amorphous Ge21Se79 | a learned potential | ρ 3.948 g/cm3 | total atomic number density 30.620 atoms/nm³ | mean coordination number (MCN) 2.423